DFT results

| compound | space group | functional | result |
|---|---|---|---|
| B33 HfPt | Cmcm, #63 | DFT-r2SCAN | mean phonon frequency (Hf) 118 cm-1; mean phonon frequency (Pt) 109 cm-1 |
| orthorhombic silver thioarsenate | Pmn21, #31 | DFT-r2SCAN | mean phonon frequency (Ag) 65 cm-1; mean phonon frequency (As) 211 cm-1; mean phonon frequency (S) 237 cm-1 |
| orthorhombic sodium gallate | Pna21, #33 | DFT-r2SCAN | mean phonon frequency (Na) 209 cm-1; mean phonon frequency (Ga) 253 cm-1; mean phonon frequency (O) 450 cm-1 |
| hexagonal La3CuSiSe7 | P63, #173 | r²SCAN+rVV10 | mean phonon frequency (La) 107 cm-1; mean phonon frequency (Cu) 134 cm-1; mean phonon frequency (Si) 366 cm-1; mean phonon frequency (Se) 144 cm-1 |
| trigonal ScGaTeO6 | P-31c, #163 | DFT-r2SCAN | mean phonon frequency (Sc) 253 cm-1; mean phonon frequency (Ga) 240 cm-1; mean phonon frequency (Te) 264 cm-1; mean phonon frequency (O) 478 cm-1 |
| monoclinic copper zinc cobalt fluoride (CuZnCoF6) | C2/c, #15 | r²SCAN+U | mean phonon frequency (Cu) 203 cm-1; mean phonon frequency (Zn) 186 cm-1; mean phonon frequency (Co) 220 cm-1; mean phonon frequency (F) 294 cm-1 |
| Cs4Bi2CdCl12 | R-3m | r²SCAN+rVV10 | mean phonon frequency (Cs) 45 cm-1; mean phonon frequency (Bi) 92 cm-1; mean phonon frequency (Cd) 113 cm-1; mean phonon frequency (Cl) 131 cm-1 |
| monoclinic Ca2GaSbO6 | P21/c, #14 | DFT-r2SCAN | mean phonon frequency (Ca) 221 cm-1; mean phonon frequency (Ga) 225 cm-1; mean phonon frequency (Sb) 250 cm-1; mean phonon frequency (O) 431 cm-1 |
| ScFeC2 | P4/nmm | DFT-r2SCAN | mean phonon frequency (Sc) 246 cm-1; mean phonon frequency (Fe) 251 cm-1; mean phonon frequency (C) 564 cm-1 |
| monoclinic potassium gallium sulfide (K3GaS3) | P21/c, #14 | r²SCAN+rVV10 | mean phonon frequency (K) 111 cm-1; mean phonon frequency (Ga) 184 cm-1; mean phonon frequency (S) 206 cm-1 |
| cubic yttrium manganese selenide (Y2MnSe4) | Fd-3m, #227 | r²SCAN+rVV10 | mean phonon frequency (Y) 144 cm-1; mean phonon frequency (Mn) 152 cm-1; mean phonon frequency (Se) 137 cm-1 |
| rhombohedral Ba7Bi(BO3)6 | R-3, #148 | DFT-r2SCAN | mean phonon frequency 426 cm-1; Debye temperature of the mean phonon frequency 818 K; widest phonon gap 228 cm-1; zero point energy 79.3 meV/atom; isochoric specific heat at 298 K 0.372 J/(g K) |
| pyrochlore Mn2In2O7 | - | r²SCAN+U | mean phonon frequency (Mn) 344 cm-1; mean phonon frequency (In) 145 cm-1; mean phonon frequency (O) 455 cm-1 |
| rhombohedral Ca4Sn3GeN8 | R-3m, #166 | DFT-r2SCAN | mean phonon frequency (Ca) 238 cm-1; mean phonon frequency (Sn) 181 cm-1; mean phonon frequency (Ge) 168 cm-1; mean phonon frequency (N) 457 cm-1 |
| monoclinic HfTeSe | C2/m, #12 | r²SCAN+rVV10 | mean phonon frequency 124 cm-1; Debye temperature of the mean phonon frequency 237 K; widest phonon gap 0 cm-1; zero point energy 23.0 meV/atom; isochoric specific heat at 298 K 0.188 J/(g K) |
| monoclinic KH4C2PO6 | P21, #4 | DFT-r2SCAN | mean phonon frequency (K) 118 cm-1; mean phonon frequency (H) 1630 cm-1; mean phonon frequency (C) 904 cm-1; mean phonon frequency (P) 632 cm-1; mean phonon frequency (O) 505 cm-1 |
| monoclinic yttrium protactinium sulfide (YPaS4) | C2/m, #12 | r²SCAN+rVV10 | mean phonon frequency (Y) 143 cm-1; mean phonon frequency (Pa) 114 cm-1; mean phonon frequency (S) 231 cm-1 |
| monoclinic MoTe2O7 | P21/c, #14 | DFT-r2SCAN | mean phonon frequency (Mo) 271 cm-1; mean phonon frequency (Te) 180 cm-1; mean phonon frequency (O) 435 cm-1 |
| BaSrMo2O8 | I-4m2 | DFT-r2SCAN | mean phonon frequency (Ba) 114 cm-1; mean phonon frequency (Sr) 118 cm-1; mean phonon frequency (Mo) 293 cm-1; mean phonon frequency (O) 412 cm-1 |
| monoclinic strontium aluminum iridium oxide (Sr6AlIr2O12) | C2/m, #12 | DFT-r2SCAN | mean phonon frequency (Sr) 140 cm-1; mean phonon frequency (Al) 372 cm-1; mean phonon frequency (Ir) 205 cm-1; mean phonon frequency (O) 388 cm-1 |
| Zr2Ag | I4/mmm | DFT-r2SCAN | mean phonon frequency (Zr) 152 cm-1; mean phonon frequency (Ag) 86 cm-1 |
| ZnMn2S4 | Fd-3m | DFT-r2SCAN | mean phonon frequency (Zn) 141 cm-1; mean phonon frequency (Mn) 184 cm-1; mean phonon frequency (S) 225 cm-1 |
| triclinic niobium vanadium oxide (NbV2O6) | P1, #1 | r²SCAN+U | mean phonon frequency (Nb) 253 cm-1; mean phonon frequency (V) 310 cm-1; mean phonon frequency (O) 448 cm-1 |
| tetragonal manganese iron selenide (MnFeSe2) | P-4m2, #115 | r²SCAN+rVV10 | mean phonon frequency (Mn) 186 cm-1; mean phonon frequency (Fe) 176 cm-1; mean phonon frequency (Se) 146 cm-1 |